Simulation summary

Within HSE, a vanadium atom occupying a Si lattice site in zincblende silicon carbide (remark: shallow levels aren't counted) is found to have a most positive stable charge state of 1 e and a lowest stable charge state of -1 e.
Within HSE, B on Ga's site next to F on N's site in wurtzite GaN (P63mc) (remark: shallow levels aren't counted) is found to have a most positive stable charge state of 2 e and a lowest stable charge state of 0 e.
A Sn atom occupying an In lattice site neighboring a vacant O site in bixbyite indium(III) oxide was studied in HSE (remark: shallow levels aren't counted), where its most positive stable charge state equals 3 e and its lowest stable charge state equals 1 e.
Hf on Al's site next to Y on Al's site in wurtzite AlN (P63mc) was studied in HSE (remark: shallow levels aren't counted), where its most positive stable charge state equals 1 e and its lowest stable charge state equals -1 e.
A Si-on-N antisite neighboring a Ti atom occupying a Si lattice site in beta-silicon nitride was studied in HSE (remark: shallow levels aren't counted), where its most positive stable charge state equals 3 e.